First-principles data

r2SCAN gives Mg9Ge5 in P63/m a conventional cell volume (28 atoms) of 555.8 Å³ and a volume per atom of 19.85 Å³. r2SCAN gives Ag2Y2Ba2SeS5 in Cm, #8 a conventional cell volume of 606.2 Å³ and a number of formula units Z of 2. r2SCAN gives InGa3Ge4O14 in R-3m a unit cell volume (hexagonal axes) of 646.0 Å³ and a number of atoms in the cell of 66. PET-OMat-S (machine-learned potential) gives VMn2PO7 in Cm, #8 a unit cell volume of 276.1 Å³ and a number of formula units Z of 2. SCAN+rVV10 predicts that Sn2CaSrO6 in P4/mmm, #123 has a cell volume V of 131.3 Å³, a number of formula units Z of 1 and a volume per atom of 13.13 Å³. r2SCAN predicts that SrY2S4 in Pnma has a cell volume V (28 atoms) of 689.4 Å³. SevenNet-l3i5 (machine-learned potential) gives BaAl2SnO6 in R32 a unit-cell volume (hexagonal axes) of 342.7 Å³ and a number of formula units Z of 3. HSE06 gives tetragonal PdO in P42/mmc a conventional cell volume (Z = 2) of 49.48 Å³ and a volume per atom of 12.37 Å³. r2SCAN0 gives rock-salt LuN a cell volume of 106.9 Å³ and a number of formula units Z of 4. PBE predicts that MnB in Pnma, #62 has a cell volume (16 atoms) of 133.1 Å³. PBEsol predicts that Cr2SrRb2O8 in R-3m, #166 has a cell volume (hexagonal axes) of 612.1 Å³ and a number of atoms in the cell of 39. HSE06 gives Zn3Cd2S5 in C2, #5 a unit cell volume of 439.9 Å³, a number of formula units Z of 2 and a volume per atom of 22.00 Å³. HSE06 gives Nb6AlGa in Pm-3 a volume of the conventional unit cell of 136.2 Å³ and a number of atoms in the cell of 8. HSE06 gives MgSrBaS2I2 in Cmmm, #65 a conventional cell volume of 862.1 Å³ and a number of formula units Z of 4. r2SCAN0 predicts that Ga2AgNaTe4 in I-4, #82 has a volume of the unit cell of 510.9 Å³ and a number of formula units Z of 2. r2SCAN+rVV10 predicts that NbRbTe2 in P63/mmc, #194 has a unit cell volume of 233.4 Å³ and a number of formula units Z of 2. r2SCAN gives InRh3Sc2 in P4/mmm, #123 a cell volume (6 atoms) of 98.82 Å³ and a volume per atom of 16.47 Å³. PBEsol gives Ba2CaReO6 in I4/m (remark: doubtful: the cell's symmetry or starting geometry may have kept it from a lower structure) a cell volume V of 287.2 Å³, a number of atoms in the cell of 20 and a volume per atom of 14.36 Å³. HSE03 gives NiZrSi in C2/m, #12 a unit cell volume (12 atoms) of 178.6 Å³. r2SCAN predicts that Sn3Ge4C in P3m1, #156 has a cell volume of 192.0 Å³, a number of atoms in the cell of 8 and a volume per atom of 24.00 Å³. PBEsol+D3 gives rutile SnO2 in P42/mnm, #136 a cell volume V of 74.68 Å³ and a number of formula units Z of 2. HSE06 gives Ag5Pd2In5S12O48 in P2/m, #10 a cell volume (Z = 1) of 991.4 Å³ and a volume per atom of 13.77 Å³. MS-PBEl gives BaS in P63/mmc, #194 a unit-cell volume (Z = 2) of 132.9 Å³ and a volume per atom of 33.21 Å³. r2SCAN gives AuSbTe in Pnma, #62 a cell volume V (12 atoms) of 349.9 Å³. r2SCAN+rVV10 predicts that In3TlF4 in I4mm, #107 has a unit-cell volume of 305.1 Å³ and a number of atoms in the cell of 16. r2SCAN+D3(BJ)-ATM gives MgPtPdAu in Pmmm a conventional cell volume of 62.57 Å³ and a number of atoms in the cell of 4. Stillinger-Weber (force field) gives Cd2HgZnTe4 in R3m a cell volume (hexagonal axes, 24 atoms) of 776.7 Å³. r2SCAN predicts that Sc2NiIr5B2 in P4/mbm has a unit cell volume of 263.4 Å³ and a number of formula units Z of 2. LDA gives Ti2Ta2CN3 in Cm, #8 a unit cell volume of 185.3 Å³ and a number of atoms in the cell of 16. CHGNet 0.3.0+D3(BJ) (machine-learned potential) predicts that GeSe2 in C2/c, #15 has a unit cell volume of 1239 Å³ and a number of formula units Z of 16. r2SCAN gives Ta7Mo in Cmmm a cell volume V of 283.2 Å³, a number of formula units Z of 2 and a volume per atom of 17.70 Å³. r2SCAN predicts that ZnCd3Pt in R-3m, #166 has a unit-cell volume (hexagonal axes) of 340.1 Å³ and a number of atoms in the cell of 15.